First-principles data

LDA run on hcp Sr finished: conventional cell volume (2 atoms) = 97.56 Å³, volume per atom = 48.78 Å³
LDA run on rock-salt TiN [Fm-3m] finished: volume of the unit cell (Z = 4) = 72.83 Å³
HSE06 run on MoN4Na2Si [I-4, no. 82] finished: unit cell volume = 215.8 Å³, number of atoms in the cell = 16, volume per atom = 13.49 Å³
r²SCAN+rVV10 run on Ir4In3Sn3 [P2/m] finished: cell volume = 192.4 Å³, number of atoms in the cell = 10
PBEsol run on xenotime-type LuO4P finished: volume of the unit cell = 274.8 Å³, number of atoms in the cell = 24, volume per atom = 11.45 Å³
r2SCAN run on CoNi8CuSn2 [P3m1] finished: unit-cell volume = 145.7 Å³, number of atoms in the cell = 12
r²SCAN+rVV10 run on BaS [Cmcm] finished: unit cell volume (8 atoms) = 240.6 Å³, volume per atom = 30.08 Å³
LDA run on PbCaSn2O6 [P4/mmm] finished: unit cell volume = 127.5 Å³, number of formula units Z = 1, volume per atom = 12.75 Å³
r2SCAN run on Li2O5Si2 [C2/c, no. 15] finished: unit cell volume = 394.2 Å³, number of atoms in the cell = 36
r²SCAN+U run on Au4Mn3O8 [P4_12_12, no. 92] finished: cell volume V = 759.6 Å³, number of formula units Z = 4
rev-vdW-DF2 run on h-BN [P6_3/mmc, no. 194] finished: conventional cell volume (4 atoms) = 35.91 Å³, volume per atom = 8.978 Å³
PBEsol run on RbScSe2 [R-3m] finished: volume of the unit cell (hexagonal axes, Z = 3) = 320.3 Å³
PET-MAD-S 1.6 (machine-learned potential) run on SbTeY2 [R-3m, no. 166] finished: cell volume V (hexagonal axes, 12 atoms) = 355.6 Å³, volume per atom = 29.63 Å³
HSEsol run on VPd2Cd [Cmmm] finished: cell volume V (Z = 2) = 118.6 Å³
PBEsol run on AgBiBr5ClFr2 [I4mm, no. 107] finished: volume of the unit cell = 689.6 Å³, number of formula units Z = 2
r2SCAN run on I4Na4SeSr [I-4, no. 82] finished: conventional cell volume (Z = 8) = 2666 Å³
r²SCAN+rVV10 run on Br3RbZn [C2/c, no. 15] finished: cell volume V = 1927 Å³, number of atoms in the cell = 60, volume per atom = 32.11 Å³
r²SCAN+rVV10 run on BeClNi [P4/nmm, no. 129] finished: volume of the unit cell (6 atoms) = 104.2 Å³
r²SCAN+rVV10 run on AlCr2O6Sc [R3, no. 146] finished: unit cell volume (hexagonal axes) = 294.0 Å³, number of atoms in the cell = 30
SevenNet-0+D3(BJ) (machine-learned potential) run on ISSb [Pnma, no. 62] finished: conventional cell volume = 347.2 Å³, number of atoms in the cell = 12
r2SCAN run on orthorhombic ZnSnN2 [Pna21] finished: volume of the conventional unit cell = 215.5 Å³, number of atoms in the cell = 16, volume per atom = 13.47 Å³
r²SCAN+rVV10 run on Sn4SbSe7 [P-3m1] finished: conventional cell volume = 317.2 Å³, number of formula units Z = 1
r2SCAN run on BrFTl [P4/mbm, no. 127] finished: unit cell volume = 319.1 Å³, number of formula units Z = 4, volume per atom = 26.59 Å³
PBE run on Ag2Cu3NiSn2 [Pm, no. 6] finished: unit cell volume (8 atoms) = 127.6 Å³